Compound  Symmetry  Theory  Result
orthorhombic Yb$_{3}$SiO  Pnma  r2SCAN  energy above the hull (EAH) 0.0 meV atom⁻¹; E$_{coh}$ 4.35 eV per atom; N(E$_{F}$) 0.35 per eV per atom; band-structure Sommerfeld coefficient γ$_{band}$ 4.10 mJ/(mol K²); D$_{calc}$ 9.33 g/cc; ΔH$_{f}$ (incl. SOC) -1.630 eV per atom
triclinic Ni$_{3}$Mn$_{2}$CrP$_{6}$O$_{24}$  P1  r2SCAN+U  energy above the hull (EAH) 126 meV atom⁻¹; N(E$_{F}$) 0.12 per eV per atom; band-structure Sommerfeld coefficient γ$_{band}$ 10.1 mJ/(mol K²); D$_{calc}$ 3.59 g/cc